DFT results

- hexagonal intermetallic HfZnAl in P-6m2: r²SCAN zz component of the Hf electric-field-gradient tensor in its principal axis system -29.8 ×10²¹ V/m², Hf-site field-gradient asymmetry parameter 0.00, unsigned quadrupole coupling constant (QCC) of Hf 2427 MHz, highest Hf NQR frequency 520 MHz, zz component of the Zn electric-field-gradient tensor in its principal axis system 3.26 ×10²¹ V/m², Zn-site field-gradient asymmetry parameter 0.00
- Gd3Sc5O12 in Ia-3d: r²SCAN zz component of the Gd electric-field-gradient tensor in its principal axis system 8.30 ×10²¹ V/m², Gd-site field-gradient asymmetry parameter 0.07, unsigned quadrupole coupling constant (QCC) of Gd 255 MHz, highest Gd NQR frequency 127 MHz, zz component of the O electric-field-gradient tensor in its principal axis system -1.73 ×10²¹ V/m², O-site field-gradient asymmetry parameter 0.65